Computed values

Calculations on Zr2TaPt (P4/mmm) with r2SCAN yield a stiffness coefficient c$_{11}$ of 190 GPa, a stiffness coefficient c$_{12}$ of 179 GPa, a stiffness coefficient c$_{13}$ of 126 GPa, a stiffness coefficient c$_{33}$ of 194 GPa, a stiffness coefficient c$_{44}$ of 71.3 GPa and a stiffness coefficient c$_{66}$ of 68.5 GPa.
With r²SCAN+rVV10, we obtain for monoclinic C$_8$H$_{10}$CdK$_2$N$_2$ (C2/c) a stiffness coefficient c$_{46}$ of 1.1 GPa.